Simulation summary

Compound & Symmetry & Functional & Formation energy [eV/atom] \\
\hline
PrPS & #62 & DFT (r2SCAN) & -1.80 \\
Rb2PdH6 & #225 & r2SCAN+rVV10 & -0.29 \\